Computed values

1. Rb2MnZr3O8 [R3m]: r²SCAN+U electron DOS effective mass 4.1 m_e, effective conduction band density of states (300 K) 2.1e+20 per cm³, spacing of the two lowest conduction bands in the spin channel of the CBM 0.00 eV, effective hole mass 5.9 m_e, hole DOS effective mass 9.5 m_e, effective density of states in the valence band at 300 K 7.3e+20 per cm³
2. tetragonal Ba$_3$SnTe$_4$ [P4/mmm]: r²SCAN+rVV10 electron DOS effective mass 0.74 m_e, effective conduction band density of states (300 K) 1.6e+19 per cm³, energy of the next conduction band above the lowest one 0.26 eV, effective hole mass 0.24 m_e, hole DOS effective mass 0.85 m_e, effective density of states in the valence band at 300 K 2e+19 per cm³
3. LiSrCeCl6 [P-31c]: r²SCAN+U electron DOS effective mass 28 m_e, effective conduction band density of states (300 K) 3.7e+21 per cm³, spacing of the two lowest conduction bands in the spin channel of the CBM 0.00 eV, energy offset to the CBM of the other spin channel 0.84 eV, hole DOS effective mass 28 m_e, effective density of states in the valence band at 300 K 3.7e+21 per cm³
4. monoclinic Co$_7$(TeO$_3$)$_4$Br$_6$ [C2/c]: r²SCAN+U electron DOS effective mass 12 m_e, effective conduction band density of states (300 K) 1e+21 per cm³, spacing of the two lowest conduction bands in the spin channel of the CBM 0.00 eV, energy offset to the CBM of the other spin channel 0.31 eV, effective hole mass 6.0 m_e, hole DOS effective mass 6.6 m_e
5. SmTbCF2 [P3m1]: DFT-r2SCAN electron DOS effective mass 1.4 m_e, effective conduction band density of states (300 K) 4e+19 per cm³, energy of the next conduction band above the lowest one 3.01 eV, effective hole mass 2.5 m_e, hole DOS effective mass 9.0 m_e, effective density of states in the valence band at 300 K 6.8e+20 per cm³
6. tetragonal LiAgBr$_2$ [P$\bar{4}$m2]: r²SCAN+rVV10 electron DOS effective mass 0.33 m_e, effective conduction band density of states (300 K) 4.8e+18 per cm³, energy of the next conduction band above the lowest one 2.27 eV, effective hole mass 2.0 m_e, hole DOS effective mass 3.1 m_e, effective density of states in the valence band at 300 K 1.4e+20 per cm³
7. monoclinic NaFeCl$_3$ [P2$_1$/m]: r²SCAN+U+rVV10 electron DOS effective mass 13 m_e, effective conduction band density of states (300 K) 1.1e+21 per cm³, spacing of the two lowest conduction bands in the spin channel of the CBM 0.00 eV, effective hole mass 25 m_e, hole DOS effective mass 21 m_e, effective density of states in the valence band at 300 K 2.5e+21 per cm³
8. tetragonal K$_2$TeI$_2$Cl$_4$ [I4/m]: r²SCAN+rVV10 electron DOS effective mass 2.5 m_e, effective conduction band density of states (300 K) 9.7e+19 per cm³, energy of the next conduction band above the lowest one 0.83 eV, effective hole mass 1.2 m_e, hole DOS effective mass 1.1 m_e, effective density of states in the valence band at 300 K 3e+19 per cm³